Simulation summary

When NbCu3Te3S (R3m, #160) is calculated with r2SCAN+rVV10 (remark: without LO-TO splitting), the highest zone-center phonon frequency is 407 cm⁻¹.